r2SCAN+U predicts that Mg2CrRuO6 (R3) has a maximum on-site magnetic moment of 2.28 Bohr magnetons, a net magnetization of 0.00 T and a FM stabilisation energy against the most favourable competing order of -88 meV per magnetic atom.
r2SCAN+U predicts that tetragonal Sr12Fe7WO28 (No. 99) (remark: the magnetic order is undecided) has a maximum on-site magnetic moment of 3.94 Bohr magnetons, a net magnetization of 0.57 T, an absolute spin polarisation at the Fermi level of 100 % and a FM stabilisation energy against the most favourable competing order of 0.0 meV per magnetic atom.